{"formula": "tetragonal Sc2NiAg", "sg": "P4/mmm", "xc": "DFT (r2SCAN)", "ħω_ph at 50% of cumulative ρ(77 K) [meV]": 8.4}
{"formula": "cubic TiW7", "sg": "Im-3m", "xc": "PBEsol + SOC", "ħω_ph at 50% of cumulative ρ(77 K) [meV]": 19}
{"formula": "Y3Ir2In3", "sg": "P-62m", "xc": "PBEsol + SOC", "ħω_ph at 50% of cumulative ρ(77 K) [meV]": 8.5}
{"formula": "hexagonal DyCuAl", "sg": "P-62m", "xc": "DFT (r2SCAN)", "ħω_ph at 50% of cumulative ρ(77 K) [meV]": 11}
{"formula": "trigonal Y2CuGa3", "sg": "P3m1", "xc": "DFT (r2SCAN)", "ħω_ph at 50% of cumulative ρ(77 K) [meV]": 14}
{"formula": "orthorhombic Nb", "sg": "Cccm", "xc": "DFT (r2SCAN)", "ħω_ph at 50% of cumulative ρ(77 K) [meV]": 12}
{"formula": "full-Heusler Ni2ZrSn", "xc": "DFT (r2SCAN)", "ħω_ph at 50% of cumulative ρ(77 K) [meV]": 7.3}
{"formula": "tetragonal LaCuGa3", "sg": "I4mm", "xc": "DFT (r2SCAN)", "ħω_ph at 50% of cumulative ρ(77 K) [meV]": 12}